Calculated properties

Si: the Si(001) surface with 1 F added and 3 Si removed, structure 32f0e3 | PBEsol | ΔE vs. initial structure: -0.58 eV